With vdW-DF3-opt2, we obtain for Ge2TeSe2 (P4/nmm) a unit cell volume (10 atoms) of 254.1 Å³.

With r²SCAN+rVV10, we obtain for orthorhombic IrAsTe (Pca2_1) a unit cell volume of 236.9 Å³ and a number of formula units Z of 4.

With DFT (r2SCAN), we obtain for cubic WRu12 (Im-3) a unit cell volume of 369.2 Å³ and a number of atoms in the cell of 26.

With HISS, we obtain for tetragonal Zr2CoPtCu2Ga2 (P-4m2) a unit cell volume of 119.3 Å³, a number of formula units Z of 1 and a volume per atom of 14.91 Å³.

Calculations on hexagonal Na2Hg2GeSn (P-6m2) with PBEsol+SOC yield a unit cell volume of 137.2 Å³ and a number of formula units Z of 1.

Calculations on tetragonal V5FeRu4 (P4/mmm) with DFT (r2SCAN) yield a unit cell volume of 132.1 Å³ and a number of formula units Z of 1.

Calculations on tetragonal Ba2LaW2N6 (I4/mmm) with DFT (r2SCAN) yield a unit cell volume (Z = 2) of 347.6 Å³.

With DFT (r2SCAN), we obtain for rhombohedral Y4Zn2Al (R-3m) a unit cell volume (hexagonal axes) of 527.3 Å³ and a number of formula units Z of 3.

With r²SCAN+rVV10, we obtain for TiPdNiSn (F-43m) a unit cell volume of 242.9 Å³ and a number of atoms in the cell of 16.

Calculations on orthorhombic ordered Sn0.5Ge0.25Si0.25S2 (Cmm2) with DFT (PBEsol) yield a unit cell volume of 498.5 Å³ and a number of atoms in the cell of 24.

Calculations on orthorhombic Bi2Al2Cr2O9 (Pbam) with DFT (r2SCAN) yield a unit cell volume (Z = 2) of 367.8 Å³.

With DFT (r2SCAN), we obtain for Ca5Rh2 (C2/c) a unit cell volume (Z = 4) of 785.4 Å³ and a volume per atom of 28.05 Å³.

Calculations on hexagonal Mg3ZnAl3Ge2 (P-62m) with revTPSS yield a unit cell volume of 157.9 Å³ and a number of formula units Z of 1.

With DFT (PBE), we obtain for monoclinic ordered CuIn0.5Al0.5O2 (P2/m) a unit cell volume of 98.62 Å³ and a number of atoms in the cell of 8.

Calculations on monoclinic Ag3AlIn2Te6 (C2) with DFT (r2SCAN) yield a unit cell volume (24 atoms) of 789.4 Å³.

With DFT (PBE), we obtain for half-Heusler ScNiSb (F-43m) a unit cell volume (Z = 4) of 229.3 Å³.

Calculations on CaCdO2 (P4/mmm) with r²SCAN+rVV10 yield a unit cell volume of 52.84 Å³ and a number of formula units Z of 1.

Calculations on elpasolite cesium lithium lanthanum chloride with r²SCAN+rVV10 yield a unit cell volume of 1197 Å³, a number of atoms in the cell of 40 and a volume per atom of 29.92 Å³.

Calculations on Li4Al3Te6I (R3) with DFT (r2SCAN) yield a unit cell volume (hexagonal axes) of 1277 Å³ and a number of atoms in the cell of 42.

With DFT (r2SCAN), we obtain for TiTaWAl5 (P4/mmm) a unit cell volume of 126.0 Å³, a number of atoms in the cell of 8 and a volume per atom of 15.75 Å³.

With SevenNet-0 (machine-learned potential), we obtain for tetragonal Co4Si5 (I4/mmm) a unit cell volume (Z = 2) of 194.1 Å³.

Calculations on tetragonal CdSn2Se3 (I4/mmm) with PET-OMat-S (machine-learned potential) yield a unit cell volume (12 atoms) of 319.2 Å³.

Calculations on ZrW2TiC4 (C2/m) with DFT (r2SCAN) yield a unit cell volume of 174.8 Å³ and a number of formula units Z of 2.

With DFT (r2SCAN), we obtain for NbRh4Pt4 (I4/mmm) a unit cell volume (18 atoms) of 265.3 Å³.

Calculations on ZrFe4Ge2 (P42/mnm) with HISS (remark: doubtful) yield a unit cell volume of 208.3 Å³ and a number of atoms in the cell of 14.

With LAK, we obtain for orthorhombic BaHgS2 (Pmc2_1) a unit cell volume of 475.2 Å³ and a number of atoms in the cell of 16.

With rev-vdW-DF2, we obtain for hexagonal BiTeCl (bismuth tellurium chloride) (P6_3mc) a unit cell volume of 198.6 Å³ and a number of atoms in the cell of 6.

With r²SCAN+U, we obtain for monoclinic RbMn3O6 (C2/m) a unit cell volume of 298.2 Å³ and a number of formula units Z of 2.

With rev-vdW-DF2, we obtain for MoPt2-type VPt2 (Immm) a unit cell volume (Z = 2) of 86.88 Å³ and a volume per atom of 14.48 Å³.

Calculations on tetragonal ordered Rb0.4Na1.6O (I4/mmm) with DFT (PBE) yield a unit cell volume (30 atoms) of 488.7 Å³.

With DFT (r2SCAN), we obtain for tetragonal Y5Co4Si10 (P4/mbm) a unit cell volume of 622.8 Å³ and a number of atoms in the cell of 38.

Calculations on orthorhombic K3NbO2S2 (Fmm2) with DFT (r2SCAN) yield a unit cell volume of 862.8 Å³ and a number of atoms in the cell of 32.